## K2PtAs2 (Cmcm)
r²SCAN+rVV10 results
remark: without LO-TO splitting
ω_max(Γ): 289 cm⁻¹

## D022 Pd3V, ε_biax = +2% in the (001) plane, all other strains zero
PBEsol results
remark: without LO-TO splitting
ω_max(Γ): 205 cm⁻¹